{"formula": "Nb5In3", "sg": "No. 65", "xc": "HISS", "volume of the unit cell (Z = 2) [Å³]": 301.6}
{"formula": "CsCd2BO3Cl2", "sg": "No. 155", "xc": "PBEsol+D3", "volume of the unit cell (hexagonal axes, Z = 3) [Å³]": 683.0}
{"formula": "Mn5FeCo4", "sg": "No. 123", "xc": "PBEsol", "volume of the unit cell (10 atoms) [Å³]": 110.1}
{"formula": "Tl3SbS3", "sg": "No. 160", "xc": "r²SCAN+rVV10", "volume of the unit cell (hexagonal axes, 21 atoms) [Å³]": 580.6, "volume per atom [Å³]": 27.65}
{"formula": "LiTaMnH6", "sg": "No. 216", "xc": "r2SCAN", "volume of the unit cell [Å³]": 233.6, "number of atoms in the cell": 36}
{"formula": "SnSi2", "sg": "No. 74", "xc": "PBE", "volume of the unit cell (Z = 4) [Å³]": 297.6, "volume per atom [Å³]": 24.80}
{"formula": "MgZnHg4Se6", "sg": "No. 8", "xc": "HSE06", "volume of the unit cell [Å³]": 667.2, "number of formula units Z": 2}
{"formula": "Li3Ba2AgTe4", "sg": "No. 26", "xc": "r2SCAN", "volume of the unit cell (Z = 2) [Å³]": 591.0}